Simulation summary

DFT (r2SCAN) run on NiGaSn (F-43m), (100) surface, no spin finished: surface energy = 1.3 J/m^2
DFT (r2SCAN) run on LaB12 (Fm-3m, No. 225), (100) face finished: surface energy = 2.6 J/m^2
r²SCAN+D4 run on BF13SeOC2 (P1, No. 1), (1-10) face finished: surface energy = 0.1 J/m^2
DFT (r2SCAN) run on NbCu2AgSe4 (P-42m, No. 111), (101) face finished: surface energy = 0.5 J/m^2
r²SCAN+rVV10 run on Fe4Ba5S11 (Pmn21, No. 31), (100) face, S termination above Ba and BaS finished: surface energy = 0.6 J/m^2
DFT (r2SCAN) run on PtCuIn4 (P4/mmm), (001) surface, ending in half a plane of Cu over 2 In finished: surface energy = 1.0 J/m^2
DFT (r2SCAN) run on InCa3N (Pm-3m, No. 221), (100) face finished: surface energy = 0.7 J/m^2
DFT-PBEsol run on CsPdTe (C2/m), (010) surface, 6.9 Å film finished: surface energy = 0.6 J/m^2
DFT (r2SCAN) run on Ga2Cu2Li4Cs4Se5S3 (P1, No. 1), (10-2) face finished: surface energy = 0.4 J/m^2
HISS run on Ag4Pd5Mg (P4/mmm, No. 123), (110) face, 6.7 Å film (remark: doubtful: it includes the strain energy of another functional's geometry) finished: surface energy = 1.1 J/m^2
DFT (r2SCAN) run on LaCuOTe (P4/nmm), (102) surface finished: surface energy = 0.5 J/m^2
r²SCAN+rVV10 run on SnAlCuS4 (P4122, No. 91), (001) face (remark: may be polar) finished: surface energy = 0.7 J/m^2
DFT (r2SCAN) run on Bi2CaO6 (P-31m, No. 162), (10-11) face, O termination above O and Bi finished: surface energy = 0.8 J/m^2
DFT (r2SCAN) run on SnTi3O (Pm-3m, No. 221), (111) face finished: surface energy = 1.2 J/m^2
r²SCAN+rVV10 run on PrSnGe (Cmcm), (150) surface finished: surface energy = 0.9 J/m^2
DFT (r2SCAN) run on Ga2Ir2Y (P4/nmm, No. 129), (111) face finished: surface energy = 1.6 J/m^2
r²SCAN+rVV10 run on InCsSb4 (C2, No. 5), (101) face (remark: perhaps lowered by a distortion) finished: surface energy = 0.4 J/m^2
CHGNet 0.3.0 (machine-learned potential) run on double perovskite WNiCa2O6, (010) face, 8.3 Å film finished: surface energy = 1.0 J/m^2
DFT (r2SCAN) run on β-Sn, (100) face finished: surface energy = 0.5 J/m^2 [expt.: Sn (I41/amd): mean surface energy = 0.685 J/m² (in Sn vapour, wire stretching)]
DFT (r2SCAN) run on Fe3Mn4CaO12 (Im-3, No. 204), (310) face (remark: perhaps lowered by a distortion) finished: surface energy = 1.2 J/m^2
DFT (r2SCAN) run on Ga2Co3Fe (P4/mmm, No. 123), (001) face finished: surface energy = 2.2 J/m^2
r²SCAN+rVV10 run on Mg5CdS6 (C2/m), (131) surface finished: surface energy = 0.6 J/m^2
SCAN+rVV10 run on Pd2AuBi (Fm-3m), (110) surface, 7.0 Å film (remark: doubtful: it includes the strain energy of another functional's geometry) finished: surface energy = 1.0 J/m^2
DFT (r2SCAN) run on YThCrCoSi4 (Pmmn), (012) surface finished: surface energy = 1.7 J/m^2
r²SCAN+rVV10 run on CsAsSe3 (P21, No. 4), (011) face (remark: may be polar) finished: surface energy = 0.3 J/m^2
DFT (r2SCAN) run on Ga2TcHf2 (P4/mbm, No. 127), (100) face finished: surface energy = 2.2 J/m^2
DFT (r2SCAN) run on Pt2HfSc (Fm-3m, No. 225), (110) face finished: surface energy = 1.3 J/m^2
DFT-PBEsol run on double perovskite CdBa2TeO6, (110) face, 8.8 Å film finished: surface energy = 1.0 J/m^2
DFT (r2SCAN) run on Sr2Zr5N8 (C2/m), (111) surface finished: surface energy = 1.1 J/m^2
hybrid DFT (HSE06) run on Al2CuTi (R-3m, No. 166), (11-20) face, 4.2 Å film (remark: doubtful: it includes the strain energy of another functional's geometry) finished: surface energy = 1.4 J/m^2
SevenNet-0 (machine-learned potential) run on Y2OS2 (P21/c, No. 14), (001) face, 6.7 Å film finished: surface energy = 0.7 J/m^2
DFT (r2SCAN) run on AlInMn2Ti4 (P-4m2, No. 115), (113) face finished: surface energy = 1.9 J/m^2